According to r2SCAN+SOC, Co$_3$Ni$_2$Ga$_3$ (space group Pm, No. 6) has a magnetic anisotropy energy density of 0.21 MJ/m³, a MAE of 0.042 meV per magnetic atom, an anisotropy field of 0.82 T, a hardness parameter κ of 0.79, a theoretical (BH)_max of 84 kJ/m³ and a μ₀M_spin of 0.65 T. According to hybrid DFT (HSE06), Ga$_2$Y$_2$BN$_5$ (space group Imm2, No. 44) (remark: without LO-TO splitting) has a highest optical phonon frequency at Γ of 853 cm⁻¹. At the hybrid DFT (HSE06) level, CuNb$_3$O$_8$(10$\bar{2}$) surface (space group P2$_1$/c, No. 14) (O-terminated, with CuO beneath, from the bulk band edges) shows a surface IP of 7.11 eV. At the DFT (r2SCAN) level, Lu$_2$Be$_2$GeO$_7$ (space group P$\bar{4}$2$_1$m, No. 113) shows a shear elastic modulus of 89 GPa and a Young's modulus E of 226 GPa. At the DFT (r2SCAN) level, BaMo2O6 (space group P212121) shows a V/N of 13.9 Å^3/atom. According to r2SCAN+rVV10, ZnIn$_2$Se$_2$S$_2$ (space group C2, No. 5) has a pressure coefficient of the band gap dE_g/dP of 24.1 meV/GPa, a calculated hydrostatic deformation potential of the gap (dE_g/dlnV) of -0.96 eV, a calculated direct band gap deformation potential ∂E$_g$,dir/∂ln V of -0.96 eV and a bulk modulus of elasticity of 39.8 GPa. According to DFT (r2SCAN), α-Ga$_2$O$_3$(11$\bar{2}$0) with a TaRu overlayer has an interfacial energy γ of -1.84 J m-2. According to hybrid DFT (HSE06), C14 TiZn$_2$ has a net magnetization of 0.49 Bohr magnetons per atom.